Calculations on V₂Na₂Br₅Cl in Amm2 with DFT-HSE06 (remark: not the ground state; doubtful: two programs disagree under PBEsol) yield a unit cell volume of 615.0 Å³ and a number of formula units Z of 2.
With r2SCAN+rVV10, we obtain for P₂TeSe₂ in C2/m a cell volume of 493.2 Å³ and a number of formula units Z of 4.